Task: estimate the r2SCAN meta-GGA result for 15R-ZnS.
Answer: total spin moment 0.00 μB/formula unit